1. monoclinic LaY₂ScBi₄ (P2/m, no. 10): r2SCAN+rVV10 single-crystal elastic constant C11 102 GPa, single-crystal elastic constant C12 30.5 GPa, single-crystal elastic constant C13 43.6 GPa, single-crystal elastic constant C22 102 GPa, single-crystal elastic constant C23 43.8 GPa, single-crystal elastic constant C33 89.0 GPa
2. orthorhombic Ta₁₄NbRh (Cmmm, no. 65): r²SCAN single-crystal elastic constant C44 62.6 GPa, single-crystal elastic constant C55 64.4 GPa, single-crystal elastic constant C66 58.9 GPa
3. orthorhombic ordered Hg₀.₂₅Zn₀.₇₅Se (Pmn2₁, no. 31): r2SCAN+rVV10 and r2SCAN single-crystal elastic constant C44 20.0 GPa, single-crystal elastic constant C55 20.1 GPa, single-crystal elastic constant C66 22.6 GPa
4. tetragonal CaSeO₄ (I4₁/a, no. 88): r²SCAN single-crystal elastic constant C16 -17.4 GPa
5. cubic Ag₄InSn (F4̄3m, no. 216): r²SCAN single-crystal elastic constant C11 97.8 GPa, single-crystal elastic constant C12 69.3 GPa, single-crystal elastic constant C44 32.4 GPa
6. La3Si4 (Immm): r²SCAN single-crystal elastic constant C44 46.5 GPa, single-crystal elastic constant C55 40.1 GPa, single-crystal elastic constant C66 74.6 GPa
7. Sr2LuWO6 (C2/m): r2SCAN+U single-crystal elastic constant C11 257 GPa, single-crystal elastic constant C12 90.1 GPa, single-crystal elastic constant C13 121 GPa, single-crystal elastic constant C22 256 GPa, single-crystal elastic constant C23 104 GPa, single-crystal elastic constant C33 263 GPa
8. monoclinic ordered Ba₀.₅Sr₁.₅Au (C2/m, no. 12): r²SCAN single-crystal elastic constant C46 1.8 GPa
9. triclinic C₂₆H₃₂N₂O₈ (P1̄, no. 2): r2SCAN+rVV10 single-crystal elastic constant C11 18.3 GPa, single-crystal elastic constant C12 9.5 GPa, single-crystal elastic constant C13 7.7 GPa, single-crystal elastic constant C22 18.5 GPa, single-crystal elastic constant C23 11.1 GPa, single-crystal elastic constant C33 22.8 GPa
10. tetragonal Ti₂FePdPt₂Al₂ (P4̄m2, no. 115): r²SCAN single-crystal elastic constant C11 284 GPa, single-crystal elastic constant C12 104 GPa, single-crystal elastic constant C13 167 GPa, single-crystal elastic constant C33 226 GPa, single-crystal elastic constant C44 91.6 GPa, single-crystal elastic constant C66 31.9 GPa
11. orthorhombic Sr₂YGaTe₅ (Cmc2₁, no. 36): r2SCAN+rVV10 single-crystal elastic constant C44 14.9 GPa, single-crystal elastic constant C55 31.6 GPa, single-crystal elastic constant C66 20.3 GPa
12. trigonal TlPt₂Se₃ (P3̄m1, no. 164): r²SCAN single-crystal elastic constant C11 104 GPa, single-crystal elastic constant C12 34.4 GPa, single-crystal elastic constant C13 17.8 GPa, single-crystal elastic constant C33 23.1 GPa, single-crystal elastic constant C44 12.3 GPa, single-crystal elastic constant C14 6.1 GPa
13. monoclinic La₂Ru₂Si (C2/c, no. 15): r²SCAN single-crystal elastic constant C46 8.1 GPa
14. YMg4Al2 (Cmmm): r²SCAN single-crystal elastic constant C44 36.9 GPa, single-crystal elastic constant C55 46.8 GPa, single-crystal elastic constant C66 37.7 GPa
15. YGe2 (Cm): r²SCAN single-crystal elastic constant C11 115 GPa, single-crystal elastic constant C12 61.5 GPa, single-crystal elastic constant C13 27.1 GPa, single-crystal elastic constant C22 146 GPa, single-crystal elastic constant C23 33.8 GPa, single-crystal elastic constant C33 159 GPa
16. TaFeP (Pnma): r²SCAN single-crystal elastic constant C11 486 GPa, single-crystal elastic constant C12 206 GPa, single-crystal elastic constant C13 165 GPa, single-crystal elastic constant C22 444 GPa, single-crystal elastic constant C23 205 GPa, single-crystal elastic constant C33 483 GPa
17. monoclinic Pd₂Cu₃ (C2/m, no. 12): r²SCAN single-crystal elastic constant C46 -7.1 GPa
18. monoclinic V₄WRh (C2/m, no. 12): r²SCAN single-crystal elastic constant C44 84.6 GPa, single-crystal elastic constant C55 101 GPa, single-crystal elastic constant C66 87.1 GPa, single-crystal elastic constant C15 15.0 GPa, single-crystal elastic constant C25 2.6 GPa, single-crystal elastic constant C35 -15.2 GPa
19. monoclinic C₆H₇BrO₄ (P2₁, no. 4): r2SCAN+rVV10 single-crystal elastic constant C46 1.5 GPa
20. K4HgAs2 (R-3m): r2SCAN+rVV10 single-crystal elastic constant C11 30.7 GPa, single-crystal elastic constant C12 10.5 GPa, single-crystal elastic constant C13 8.3 GPa, single-crystal elastic constant C33 43.6 GPa, single-crystal elastic constant C44 4.9 GPa, single-crystal elastic constant C14 -1.0 GPa
21. Sc3AlO6 (R-3): r²SCAN single-crystal elastic constant C11 345 GPa, single-crystal elastic constant C12 115 GPa, single-crystal elastic constant C13 140 GPa, single-crystal elastic constant C33 272 GPa, single-crystal elastic constant C44 92.9 GPa, single-crystal elastic constant C14 -9.4 GPa
22. monoclinic Bi₁₀Mo₃O₂₄ (C2, no. 5): r²SCAN single-crystal elastic constant C46 2.9 GPa
23. tetragonal YRh₂Ge₂ (P4/nmm, no. 129): r²SCAN single-crystal elastic constant C11 211 GPa, single-crystal elastic constant C12 112 GPa, single-crystal elastic constant C13 131 GPa, single-crystal elastic constant C33 211 GPa, single-crystal elastic constant C44 47.8 GPa, single-crystal elastic constant C66 48.1 GPa
24. cubic HfPtCuAl (F4̄3m, no. 216): r²SCAN single-crystal elastic constant C11 201 GPa, single-crystal elastic constant C12 163 GPa, single-crystal elastic constant C44 52.2 GPa